Compound & Space group & Method & Result \\
\hline
AgAlSeTe & I2$_1$2$_1$2$_1$, #24 & r2SCAN and r2SCAN+rVV10 & ε$_∞$ 6.89; ionic contribution to the dielectric constant 2.16; refractive index (RI) 2.62; double refraction 0.060; sub-bandgap reflectance 0.201; α$_e$ 17.2 Å³ per formula unit \\
Ruddlesden-Popper Fe$_2$O$_6$Sr$_3$ & I4/mmm, #139 & HSE06 hybrid DFT & ε$_∞$ 4.21; refractive index (RI) 2.05; double refraction 0.154; sub-bandgap reflectance 0.119; α$_e$ 18.8 Å³ per formula unit \\
K2ZnF4 & I4/mmm & HSE06 hybrid DFT & ε$_∞$ 2.03; refractive index (RI) 1.43; double refraction 0.005; sub-bandgap reflectance 0.031; α$_e$ 6.54 Å³ per formula unit \\
Ba$_4$O$_{12}$TiZr$_3$ & I4mm, #107 & HSE06 hybrid DFT & ε$_∞$ 4.47; refractive index (RI) 2.11; double refraction 0.008; sub-bandgap reflectance 0.128; α$_e$ 36.7 Å³ per formula unit \\